Compound, Symmetry, Case, Theory, Result
scacchite (MnCl2), -, "double counting: following, kelvin: 600", PBEsol+DMFT at 600 K, magnetic-ion share of the DMFT DOS at the gap edge where that share is smaller (0 if gapless or if a wide band sets the gap) 46 %; mean long-time local moment on manganese in dynamical mean-field theory 4.9 μ_B
Fe4NiP, P-3m1, "double counting: fixed, kelvin: 600", PBEsol+DMFT at 600 K with a fixed double counting, magnetic-ion share of the DMFT DOS at the gap edge where that share is smaller (0 if gapless or if a wide band sets the gap) 0.0 %
tetragonal Co5Pd, "P4/mmm, No. 123", "double counting: fixed, kelvin: 600", PBEsol+DMFT at 600 K with a fixed double counting, magnetic-ion share of the DMFT DOS at the gap edge where that share is smaller (0 if gapless or if a wide band sets the gap) 0.0 %; mean long-time local moment on cobalt in dynamical mean-field theory 1.3 μ_B
tetragonal ScVH4, "P4/mmm, No. 123", "double counting: fixed, kelvin: 600", PBEsol+DMFT at 600 K with a fixed double counting, magnetic-ion share of the DMFT DOS at the gap edge where that share is smaller (0 if gapless or if a wide band sets the gap) 0.0 %